Simulation summary

When C10H12O2S4W (P-1) is calculated with r2SCAN+rVV10, the conventional cell volume (Z = 2) is 698.3 Å³.

When PdSi2 (Fm-3m) is calculated with r2SCAN, the cell volume V is 191.8 Å³ and the number of formula units Z is 4.